crystal; space group; theory; width of the energy range where the principal components of Re ε differ in sign [eV]; mean ε2 over 800–2500 nm (interband only, no Drude term)
YMgZn2; P63/mmc; r²SCAN; 0.00; 28